Formula & Space group & Method & Result \\
\hline
C10H6Se2 & P-1, triclinic & rVV10 & volume of the conventional unit cell 418.8 Å³; number of atoms in the cell 36 \\
Zn4S3Se & Pm, monoclinic & DFT-PBEsol & conventional cell volume 160.1 Å³; number of formula units Z 1 \\